PBEsol+DMFT at 600 K run on MnHf2MoN2 [P4mm], double counting: following, bands: pbesol, kelvin: 600 finished: DMFT magnetic-ion character of the band-edge states (lesser of the two edge values, 0 if there is no gap or a broad band defines it) = 0.00 %
DFT (r2SCAN) run on SrLaC4 [C2/m] finished: bulk modulus B0 = 73 GPa
r2SCAN+U run on orthorhombic manganese(III) metaphosphate [No. 56] finished: net magnetic moment μ = 0.00 μB per atom
DD-RSH-CAM with spin-orbit coupling run on monoclinic CdLiBS₃ [No. 9] finished: calculated band-gap energy = 4.50 eV
hybrid DFT (HSE06) run on tetragonal Ru₂LaMgGe₂ [No. 99] finished: density of states N(E) averaged over approximately EF ± 0.2 eV = 0.293 states/eV per atom
r2SCAN+U run on monoclinic CoZnCa₃O₆ [No. 15] finished: VB1–VB2 splitting in the spin channel of the VBM = 0.03 eV
DFT (PBEsol) run on BaSrCaFeO5 [Imm2], at 8 GPa finished: cell volume per atom = 12.7 Å³/atom
r2SCAN+rVV10 run on Cs3La2DySe6 [C2/m] finished: electric field gradient Vzz at La = 5.04 ×10²¹ V/m², η of the EFG at La = 0.04, magnitude of e²qQ/h at the La site = 25.1 MHz, highest nuclear quadrupole resonance frequency of lanthanum = 5.38 MHz
GW (G0W0 from r2SCAN) run on orthorhombic ordered AlP₀.₂₅As₀.₇₅ [No. 25], uniaxial strain ε = -3% along [001] finished: calculated smallest direct gap = 1.996 eV
DFT (r2SCAN) run on tetragonal AlAu₆Ca [No. 123] finished: ρλ product along the least favorable axis = 17.2 ×10⁻¹⁶ Ω m²
DFT (r2SCAN) run on orthorhombic Ga₃Ni₅Si₂ [No. 63] finished: plasma frequency = 4.64 eV, RMS Fermi velocity = 5.42 ×10⁵ m/s, figure of merit ρ0λ = 13.3 ×10⁻¹⁶ Ω m², minimum plasma frequency = 3.43 eV, largest intraband plasma frequency = 6.22 eV, product of bulk resistivity and mean free path (ρ0λ) along the optimal axis = 8.40 ×10⁻¹⁶ Ω m²
r2SCAN+rVV10 run on Ca2InTaO6 [P21/c], (10-1) surface finished: surface IP = 6.03 eV
r2SCAN+rVV10 run on RuTa2O7 [P21/c] finished: E_f = -2.54 eV per atom
TM run on D03 triiron aluminide finished: cell volume per atom = 11.5 Å³/atom
DFT (r2SCAN) run on ScTi4N5 [Immm] finished: interband ε2 at 0.5 eV = 51, interband ε2 at 0.75 eV = 34, interband ε2 at 1 eV = 14, interband ε2 at 1.25 eV = 6.7, interband ε2 at 1.5 eV = 3.9, interband ε2 at 2 eV = 2.2
hybrid DFT (HSE06) run on orthorhombic IrLaO₃(001) slab [No. 62], terminated by 2 O, with O beneath, from the bulk band edges finished: conduction band minimum below the vacuum level = 2.73 eV
DFT (LDA) run on tetragonal Al₂AgPt₂Ru [No. 115] finished: density of states N(E) averaged over approximately EF ± 0.2 eV = 0.700 states/eV per atom
Stillinger-Weber (force field) run on CdHg3Zn4S8 [P3m1] finished: lowest zone-center optical phonon frequency (negative if imaginary) = 24.00 cm^-1
DFT (r2SCAN) run on tetragonal pentaniobium trisilicide [No. 140] finished: NN Nb–Nb separation = 2.53 Å, NN Si–Si separation = 2.53 Å, shortest Nb–Si bond length = 2.65 Å
DFT (r2SCAN) run on trigonal TcV₂ [No. 164] finished: bulk modulus B0 = 246 GPa
DFT (r2SCAN) run on orthorhombic AuBa [No. 62] finished: EPC constant λ = 0.36, Σλ_ν/λ for the three lowest phonon branches (ν = 1–3) = 21 %, superconducting critical temperature Tc = 0.00 K, superconducting critical temperature Tc (anisotropic calculation) = 0.00 K, γ (with electron-phonon mass enhancement) = 4.2 mJ/(K² mol of formula units), D(EF) including both spins = 0.66 per eV per atom
hybrid DFT (HSE06) run on tetragonal ScBaAs(101) slab [No. 129], 11.9 Å thick film finished: density of states N(E) averaged over approximately EF ± 0.2 eV = 0.767 states/eV per atom
r2SCAN+rVV10 run on rhombohedral Ca₂AsCl [No. 166] finished: lattice thermal conductivity κa at 300 K from r2SCAN BTE calculations = 1.76 W/(m·K), lattice contribution to the thermal conductivity along b at 300 K (Boltzmann transport, r2SCAN meta-GGA) = 1.76 W/(m·K), c-axis lattice thermal conductivity at 300 K from the Boltzmann transport equation with r2SCAN = 1.23 W/(m·K), thermal-conductivity-weighted median phonon mean free path at 300 K from r2SCAN BTE calculations = 5.0 nm, r2SCAN-BTE orientationally averaged lattice thermal conductivity at 300 K in the isotopically pure limit = 1.60 W/(m·K), r2SCAN BTE 4ph share of heat-carrying phonon scattering at T = 300 K = 22.0 %
r2SCANh run on hexagonal NbTaBaO₆ [No. 173] finished: E_f = -3.20 eV per atom